Computed values

Q: What does DFT (r2SCAN) give for YV$_4$S$_8$ in P6$_3$/mmc?
A: The cell volume V is 492.4 Å³ and the number of formula units Z is 2.

Q: What does SevenNet-l3i5 (machine-learned potential) give for MgZn$_4$O$_5$ in Cm?
A: The cell volume V (20 atoms) is 247.1 Å³.